* (001)-oriented beta-lithium metatitanate surface, terminated by half a plane of Li over 3 O, from the bulk band edges: r2SCAN surface IP 4.3 eV
* hexagonal rubidium copper trichloride (P63/mmc): r2SCAN+rVV10 theoretical E_g (insulating spin channel) 5.03 eV
* tetragonal Hf4SiAs (P4/mcc): r2SCAN Drude plasma energy ħΩ_p 3.76 eV, rms Fermi velocity ⟨v_F²⟩^(1/2) 5.50 ×10⁵ m/s, ρ_0 × λ 21.1 ×10⁻¹⁶ Ω m², minimum plasma frequency 2.26 eV, maximum plasma frequency 5.67 eV, resistivity–mean free path product along the best axis 10.1 ×10⁻¹⁶ Ω m²
* monoclinic V2CsBr6 (C2/m): r2SCAN+U+rVV10 charge-current spin polarization P_j 100 %
* orthorhombic AcTeI (Pmmn): r2SCAN + SOC r2SCAN E_g w/ SOC 2.32 eV
* orthorhombic Ta2Ir2RbCsO12 (Imm2): r2SCAN volume per atom 15 Å^3/atom
* tetragonal MoSb4O12 (I4/mmm): r2SCAN+U shifted to the HSE06 gap theoretical absorption onset energy minus bandgap 0.37 eV, direct optical absorption onset E_onset at 10 μm⁻¹ 3.56 eV, direct contribution to the absorption coefficient at 589 nm 0.00 per μm, η_max of an ideal 0.5 μm thick solar cell (direct transitions only) 5.8 %
* monoclinic LiCmSiO4 (P21/c): r2SCAN volume per atom 13 Å^3/atom
* rhombohedral GaCrCo2O6 (R3), -0.8% biaxial strain in the (0001) plane: HSE06 magnetic moment per atom 0.3 μ_B/atom
* Cd2HgZnSeTe3 (Pmm2): PBEsol (remark: without LO-TO splitting) maximum zone-center phonon frequency (no LO-TO splitting) 187 cm^-1
* tetragonal SnInAgSe4 (I-4): r2SCAN+rVV10 Ag phonon band center 75 cm^-1, In phonon band center 121 cm^-1, Sn phonon band center 143 cm^-1, Se phonon band center 142 cm^-1
* Sc6BiSb2As3 (C2/m): r2SCAN compression modulus 79 GPa
* tetragonal AgY2La2 (I4/mmm): r2SCAN shear modulus 24.2 GPa, E 60.4 GPa, negative ratio of transverse to axial strain 0.25, crystal density 5.99 g cm⁻³, bulk modulus B 39.8 GPa, universal elastic anisotropy (A_U) 0.58
* Sr2Ge(001) [Pnma]/SnWO4(010) [Pnna]: r2SCAN+rVV10 W_sep 1.35 J/m2, minimum distance across the interface d_min 2.41 Å, interface dipole potential step ΔV -1.27 eV
* LaCu5P3 (Cmcm): r2SCAN electronic DOS at the Fermi energy 0.25 per eV per atom
* tetragonal ordered Cd0.2Hg0.8Te (I-4m2): PET-MAD-S 1.6 (machine-learned potential) wavenumber of the lowest-lying optical phonon at the Brillouin zone centre (negative if imaginary) 16.70 cm^-1, κ_l,avg (300 K) 1.149 W/m·K, lattice thermal conductivity perpendicular to the c axis at 300 K 1.207 W/m·K, isotropic average of the lattice thermal conductivity tensor at 300 K in the absence of isotopic disorder 1.152 W/m·K